## orthorhombic TiNi5Pt6 [Cmmm]
r²SCAN results
Fermi-level density of states: 0.80 per eV per atom

## orthorhombic Ba2AgRuO6 [Pmmn]
r²SCAN results
Fermi-level density of states: 0.31 per eV per atom

## tetragonal CaRh4In3 [P4/mmm]
r²SCAN results
Fermi-level density of states: 0.17 per eV per atom

## tetragonal CrNiIr2 [I4/mmm]
r²SCAN results
Fermi-level density of states: 0.89 per eV per atom

## orthorhombic KNiUTe3 [Cmcm]
r²SCAN+rVV10 results
Fermi-level density of states: 0.31 per eV per atom

## YNiIr2B [P4/mmm]
r²SCAN results
Fermi-level density of states: 0.15 per eV per atom

## hexagonal Ru3Zn [P-6m2]
r²SCAN results
Fermi-level density of states: 0.50 per eV per atom

## tetragonal V2Pd9Ag [P4/mmm]
r²SCAN results
Fermi-level density of states: 0.95 per eV per atom